First-principles data

formula & space group & case & functional & remark & result \\
\hline
ScHf2AlC & P4/mmm & - & DFT-r2SCAN & - & resistivity × MFP, worst axis 16.5 ×10⁻¹⁶ Ω m² \\
Ga2AlP3 & I-4m2 & - & DFT-PBEsol & - & mean atomic volume 20.2 A^3/atom \\
Rb3Ca2RhO6 & C2/m & - & DFT-r2SCAN & - & 300 K effective density of valence-band states NV 6.8e+20 per cm³; separation of the two highest valence bands in the VBM spin channel 0.82 eV; energy spacing ΔE between the α- and β-spin valence-band tops 0.36 eV \\
Sr3Sc2Bi4 & C2/m & conduction electrons & r2SCAN + SOC & The undoped crystal's own electrons and holes change the coefficient by 10 μV/K or more up to 10¹⁹ per cm³ at 300 K, up to 10²⁰ at 600 K and up to 10²¹ at 900 K, and the second set's often at heavier doping and lower temperature too. Those values, of which some even have their sign reversed, hang on the gap, and on giving electrons and holes the same relaxation time. r2SCAN usually makes a gap too narrow & maximum PF/τ at 300 K 8.9 ×10¹⁰ W/(m K² s); maximum PF/τ at 600 K 11 ×10¹⁰ W/(m K² s); maximum PF/τ at 900 K 11 ×10¹⁰ W/(m K² s) \\
TaPd & P4/nmm & (1 0 0) facet, terminated by TaPd over TaPd & DFT-r2SCAN & - & WF 4.02 eV \\
Mg2CuAl & P63/mmc & - & DFT-r2SCAN & - & elastic constant C11 153 GPa; elastic constant C12 56.0 GPa; elastic constant C13 23.3 GPa; elastic constant C33 115 GPa; elastic constant C44 36.7 GPa \\
Ca3W3N5 & P-1 & - & DFT-r2SCAN & - & DOS at EF 0.20 per eV per atom \\
Cs2SrCdSb2 & Pmc21 & - & r2SCAN+rVV10 shifted to the HSE06 gap & - & theoretical absorption onset relative to the band gap 0.16 eV; direct absorption onset at α = 10 μm⁻¹ 1.94 eV; coefficient of direct absorption for 589 nm light 13 per μm; limiting efficiency of a 0.5-micrometre-thick solar cell based on the direct absorption spectrum 25.3 % \\
R3m InSe(0001) on I41/amd YVO4(100) & - & - & r2SCAN+rVV10 with HSE06 band edges & - & valence band lineup (InSe measured from YVO4) 2.99 eV; conduction band lineup (InSe measured from YVO4) -0.335 eV \\
ordered K0.5Li1.5PaSe3 & C2/m & - & r2SCAN+rVV10 & - & theoretical energy gap 0.66 eV \\
RbSrSi2NH6F22 & P1 & - & DFT-HSE06 & - & theoretical energy gap 6.83 eV \\
Ag2Hg2Te3O12 & P21/c & - & DFT-r2SCAN & - & energy above the convex hull 0.0 meV atom⁻¹; cohesive energy of the solid 3.28 eV/atom; density 7.48 g/cm3; formation energy with SOC -0.763 eV/atom \\
CaLaCo2 & Amm2 & - & DFT-r2SCAN & - & enthalpy of formation 0.12 eV/atom \\
CuP15 & P-1 & (-1 1 1) facet, terminated by P over P, CuP, P, P and 6 P, from the bulk band edges & r2SCAN+rVV10 & - & E_vac − E_VBM 5.28 eV \\
FeScO3 & P63/mmc & - & r2SCAN+U and HSE06 & - & electronic contribution to the dielectric constant 4.68; vibrational part of the static dielectric constant 19.8; refractive index (RI) 2.16; birefringence 0.027; normal-incidence reflectance below the band gap 0.135; clamped-ion polarisability 7.42 Å³ per formula unit \\
FeCl3 (ferric chloride) & P312 & - & r2SCAN+U+rVV10 and HSE06 & - & frequency of the strongest IR mode 245 1/cm; band strength A of the most intense IR absorption 333 km/mol; sum of IR intensities 971 km/mol; highest polar LO phonon frequency 346 1/cm \\